{"compound": "Co1 O8 Se2 Sr1", "space_group": "R-3, rhombohedral", "method": "r2SCAN+U", "number of electrons in occupied 3d states per Co atom": 7.2, "VBM-referenced center of mass of the occupied Co 3d partial DOS [eV]": -2.18, "number of electrons in occupied 4p states per Se atom": 1.4, "VBM-referenced center of mass of the occupied Se 4p partial DOS [eV]": -6.14, "number of electrons in occupied 2p states per O atom": 4.9, "VBM-referenced center of mass of the occupied O 2p partial DOS [eV]": -3.05}